DFT results

With r2SCAN meta-GGA, we obtain for Sb-121 Moessbauer spectrometry of SnPd<sub>4</sub>Sb (C2/m, no. 12) a Sb Mössbauer shift δ (w.r.t. InSb) of 0.44 mm/s, a quadrupolar coupling constant at the Sb nucleus of -7.37 mm/s, a V<sub>zz</sub>(Sb) of 16.8 ×10²¹ V/m² and an electric field gradient asymmetry η at the antimony nucleus of 0.70. With r²SCAN with HSE06 band edges, we obtain for a Si substitutional on Ga in GaBeCuSe<sub>3</sub> (Cm, no. 8) (optimal growth conditions for forming the defect) (remark: further charges may be stable) a formation energy at the VBM for charge state +1 of 0.18 eV, a formation energy at the VBM for charge state 0 of 1.51 eV and a formation energy at the VBM for charge state -1 of 2.76 eV. With r2SCAN meta-GGA, we obtain for Ba<sub>5</sub>B<sub>3</sub>O<sub>9</sub>F (Cm, no. 8) a ΔE<sub>f</sub> of -3.14 eV/atom. With DFT (PBEsol), we obtain for a neutral Sc-on-Pd antisite in Sc5PdGa4 (P4/mmm) (40-atom cell, from the pure elements) a defect formation enthalpy ΔH<sub>f</sub> of 2.53 eV. Calculations on AuFeHf<sub>2</sub> (P4/mmm, no. 123) with r²SCAN + SOC yield a Fe orbital moment for magnetization along the c axis of 0.056 Bohr magnetons and a Fe orbital moment for magnetization along the a axis of 0.048 Bohr magnetons. With r²SCAN+rVV10, we obtain for a tetragonal CrO<sub>2</sub>(100)/cubic Cr(100) junction a work of separation of 3.60 J/m^2, a minimum atom–atom distance between film and substrate of 1.80 Å and a contact potential difference Φ(film) − Φ(substrate) of 2.62 eV. Calculations on Si substituting for Al (site 3 of 3) in GaAl6N7 (Imm2) (8.33% Si) with HSE06 hybrid DFT (remark: doubtful) yield a total magnetic moment per cell of 0.032 Bohr magnetons and a largest atomic spin magnetic moment of 0.001 Bohr magnetons. Calculations on orthorhombic BeHgTe₂ (Pna2₁) with r²SCAN and r²SCAN+rVV10 yield a low-frequency dielectric constant of 13.6. With r²SCAN+rVV10, we obtain for LiNaCs<sub>2</sub>Te<sub>2</sub> (P-4m2, no. 115) an average electron effective mass of 0.59 m0. Calculations on Ag3Ge5P6 (I-43m) with r2SCAN meta-GGA yield an average Bader volume of Ag of 19.1 Å^3, an average Bader volume of Ge of 17.5 Å^3 and an average Bader volume of P of 22.2 Å^3. Calculations on V<sub>2</sub>KRbO<sub>6</sub> (C2/c, no. 15) with r2SCAN meta-GGA yield an average volume per atom of 17.8 Å³ per atom. Calculations on RhPtCuS<sub>4</sub> (Imma, no. 74) with r²SCAN shifted to the HSE06 gap yield a refractive index along the a axis at 589 nm of 4.52, an index of refraction along b at a wavelength of 589 nm of 4.50 and a refractive index along the c axis at 589 nm of 4.37.